First-principles data

We ran PET-MAD-S 1.6 (machine-learned potential) on PtK2Cl4 (P4/mmm) and found that its cell volume is 202.4 Å³ and its number of atoms in the cell is 7.
We ran r2SCAN on Nb3MoRu2 (P4/mmm) and found that its unit cell volume is 96.56 Å³ and its number of atoms in the cell is 6.
When CaCO3 (Pnma) is calculated with r2SCAN, the conventional cell volume is 249.8 Å³ and the number of atoms in the cell is 20.
We ran r2SCAN+rVV10 on Ru3Sr6O14 (P3) and found that its volume of the conventional unit cell is 346.6 Å³, its number of atoms in the cell is 23 and its volume per atom is 15.07 Å³.